DFT results

With DFT-r2SCAN, we obtain for Fe2 Pt1 W1 (space group I-4m2, tetragonal) a W 5d partial density of states at the Fermi level per eV per W atom of 0.75, a Fe 3d partial density of states at the Fermi level per eV per Fe atom of 0.58 and a Pt 5d partial density of states at the Fermi level per eV per Pt atom of 0.17.